Co2Fe3Ni3 (Immm, orthorhombic) | r2SCAN | net moment 14.3 μB/formula unit
RbFeSiO4 (C2) | r2SCAN | total spin moment 0.00 μB/formula unit
Fe2Ni3Zn (P4/mmm, tetragonal) | vdW-DF2 | magnetic moment 6.54 μB/formula unit
KN3Si2 (Cmc21, orthorhombic) | r2SCAN | total magnetic moment per formula unit 0.00 μB
AlGa7La8O24 (P-1, triclinic) | HSE06 | magnetic moment per formula unit 0.00 μB
CrLiS2 (R3m, rhombohedral) | r2SCAN+rVV10 | magnetic moment per formula unit 0.00 μB
B2CoFe (Cc, monoclinic) | r2SCAN (remark: another spin order may be lower) | magnetic moment 1.18 μB per formula unit
N3TiZr2 (Immm, orthorhombic) | r2SCAN | total spin moment per formula unit 0.00 μB
CrMn3V4 (P4/mmm, tetragonal) | r2SCAN | total spin moment per formula unit 1.02 μB
Ba4SrO5 (I4/m) | r2SCAN | net magnetic moment 0.00 μB/formula unit
FeMn2Zn (P4/mmm, tetragonal) | PBEsol | magnetic moment 6.09 μB per formula unit
FeLa2O6Sc (R-3, rhombohedral) | r2SCAN (remark: other calculations of this phase find no net moment) | magnetic moment 5.0 μB/formula unit
Sc6SeS5 (C2/m) | r2SCAN+rVV10 | magnetic moment 0.00 μB per formula unit
Cs2LiLuF6 (Fm-3m) | r2SCAN+rVV10 | net moment 0.00 μB/formula unit
B2 RuZr | rVV10 | total magnetization per formula unit 0.00 μB
CoMgMn2 (F-43m, cubic) | WC (remark: not the ground state) | total spin moment 7.09 μB per formula unit
Fe2Ni4PdPt (Pmm2, orthorhombic) | PBEsol (remark: another spin order may be lower) | net magnetic moment 9.43 μB per formula unit
Ru3RhCo3 (R3m) | PBEsol (remark: another spin order may be lower) | total spin moment 3.75 μB/formula unit
NpO6Pb2Sr (R3, rhombohedral) | r2SCAN+U | net magnetic moment 1.0 μB per formula unit
orthorhombic potassium sulfocyanide | r2SCAN | total magnetization 0.00 μB per formula unit
Eu2Zn3In (Cm) | HSE06 (remark: another spin order may be lower) | total spin moment 14.60 μB per formula unit
CsI4 (P21/c, monoclinic) | r2SCAN+rVV10 | magnetic moment 0.00 μB per formula unit
FeNi3 (P63/mmc, hexagonal) | r2SCAN | total magnetization per formula unit 5.25 μB
Hg3Mg4P16Si8Sn (I-4, tetragonal) | r2SCANh | total spin moment 0.00 μB/formula unit
GdTiTeI5 (P1) | r2SCAN | magnetic moment per formula unit 7.00 μB
Au2InPu2 (P4/mbm, tetragonal) | r2SCAN-L (remark: not the ground state) | net magnetic moment 10.82 μB/formula unit
IrNdSi3 (I4mm, tetragonal) | r2SCAN (remark: 4f moments left out) | magnetic moment per formula unit 0.00 μB
IrNaO4Y (Amm2, orthorhombic) | r2SCAN (remark: the magnetic order is undecided) | total magnetization per formula unit 0.2 μB
Al2CoFeMn2Rh2 (P-4m2, tetragonal) | r2SCAN (remark: another spin order may be lower) | magnetic moment per formula unit 11.20 μB
AuS2Ta (P-6m2, hexagonal) | r2SCAN | total magnetic moment 0.00 μB/formula unit
PdSbSr (Pnma, orthorhombic) | r2SCAN+rVV10 | magnetic moment 0.00 μB per formula unit
AcCe2LaN4 (P2/m, monoclinic) | r2SCAN | magnetic moment 0.00 μB/formula unit